NiAu2InO6 (nickel gold indium oxide) (C2/c) / r2SCAN+U / K/μ: 2.39 / longitudinal elastic wave velocity (v_l): 4.91 km/s / transverse acoustic velocity: 2.54 km/s / mean sound velocity v_m: 2.85 km/s / Debye temperature: 372 K / minimal lattice thermal conductivity (k_min): 1.1 W/m-K